formula; symmetry; method; remark; result
tetragonal NiCu2Al; I-4m2; DFT (PBEsol); -; unit cell volume (Z = 2) 92.45 Å³
Cr4SiN3; P63/mmc; PET-OMat-S (machine-learned potential); not the ground state; "unit cell volume 155.6 Å³; number of formula units Z 2"
trigonal YbBe11Se12; P31m; hybrid DFT (HSE06); -; "unit cell volume 453.8 Å³; number of formula units Z 1"
monoclinic Ge2Bi2Se5; Cm; MACE-MPA-0 (machine-learned potential); -; "unit cell volume 519.9 Å³; number of atoms in the cell 18"
monoclinic Y2ScIrGa3SnGe; Pm; N12; -; "unit cell volume 171.9 Å³; number of formula units Z 1"
tetragonal Ti4Rh5Ga; P4/mmm; DFT (r2SCAN); -; "unit cell volume 145.4 Å³; number of atoms in the cell 10"
YFe3GaBi; P-6m2; SevenNet-0 (machine-learned potential); -; "unit cell volume (6 atoms) 106.7 Å³; volume per atom 17.78 Å³"
SrCaRu2O6; Imm2; DFT (PBEsol); -; unit cell volume (20 atoms) 232.1 Å³